Simulation summary

According to r2SCAN, triclinic MnAl₂Se₃S (space group No. 1) (at a temperature of 600 K) has a lattice thermal conductivity within one 100 nm grain (a) of 1.9 W/(m K), a lattice thermal conductivity within one 100 nm grain (b) of 2.0 W/(m K) and a lattice thermal conductivity within one 100 nm grain (c) of 2.4 W/(m K).
At the r2SCAN level, orthorhombic BaMg₂O₃ (space group No. 71) (at a temperature of 300 K) shows a lattice thermal conductivity within one 100 nm grain (a) of 7.3 W/(m K), a lattice thermal conductivity within one 100 nm grain (b) of 7.8 W/(m K) and a lattice thermal conductivity within one 100 nm grain (c) of 4.6 W/(m K).
According to r2SCAN+U, tetragonal ZnMnSnO₄ (space group No. 91) (at a temperature of 300 K) has a lattice thermal conductivity within one 100 nm grain (a) of 3.3 W/(m K), a lattice thermal conductivity within one 100 nm grain (b) of 3.3 W/(m K) and a lattice thermal conductivity within one 100 nm grain (c) of 3.7 W/(m K).
According to r2SCAN, monoclinic Ca₄Al₂Si₂O₁₁ (space group No. 5) (at a temperature of 300 K) has a lattice thermal conductivity within one 100 nm grain (a) of 3.3 W/(m K), a lattice thermal conductivity within one 100 nm grain (b) of 2.8 W/(m K) and a lattice thermal conductivity within one 100 nm grain (c) of 3.0 W/(m K).
According to r2SCAN+U, LiCoF4 (space group P21/c) (at 300 K) has a lattice thermal conductivity within one 100 nm grain (a) of 2.4 W/(m K), a lattice thermal conductivity within one 100 nm grain (b) of 3.2 W/(m K) and a lattice thermal conductivity within one 100 nm grain (c) of 4.1 W/(m K).
At the r2SCAN level, La2CuZnAs2O2 (space group P-4m2) (at 600 K) (remark: metallic, and in good metals electrons carry most of the heat; the lattice part leaves out scattering by electrons, so may be too high) shows a lattice thermal conductivity within one 100 nm grain (a) of 2.6 W/(m K), a lattice thermal conductivity within one 100 nm grain (b) of 2.6 W/(m K) and a lattice thermal conductivity within one 100 nm grain (c) of 0.63 W/(m K).